Calculated properties

[DFT (PBEsol)] hafnium zirconate in P4/mmm, No. 123: volume of the conventional unit cell = 64.15 Å³, number of atoms in the cell = 6
[DFT (r2SCAN)] Ca3CoN3 in Cmcm: cell volume = 420.0 Å³, number of atoms in the cell = 28, volume per atom = 15.00 Å³
[DFT (r2SCAN)] Ir2NbV5 in P-4m2, No. 115: volume of the conventional unit cell (8 atoms) = 112.8 Å³
[MACE-MPA-0 (machine-learned potential)] CdLa2Pd2 in P4/mbm, No. 127: cell volume V = 252.6 Å³, number of atoms in the cell = 10